First-principles data

compound	space group	theory	result
Lu2TeS	R-3m, #166	SCAN+rVV10	unit cell volume (hexagonal axes) 271.2 Å³; number of atoms in the cell 12; volume per atom 22.60 Å³
NaBa2O	I4/mcm, #140	r²SCAN+rVV10	unit cell volume (Z = 4) 709.0 Å³